First-principles data

Crystal, Symmetry, Method, Result
ordered Sr0.2Ca0.8S, C2/m, r²SCAN, square root of the a-axis mean-square displacement of S at 298 K 0.087 Å; b-axis RMS displacement of S at 298 K 0.087 Å; root-mean-square displacement of sulfur along the c axis at 298 K 0.087 Å
Sr3FeScO6, R-3c, r²SCAN+U, root-mean-square displacement of strontium along the c axis at 298 K 0.075 Å; √⟨u_⊥c²⟩ of Sr at 298 K 0.074 Å; root-mean-square displacement of iron along the c axis at 298 K 0.060 Å; √⟨u_⊥c²⟩ of Fe at 298 K 0.070 Å; root-mean-square displacement of scandium along the c axis at 298 K 0.061 Å; √⟨u_⊥c²⟩ of Sc at 298 K 0.068 Å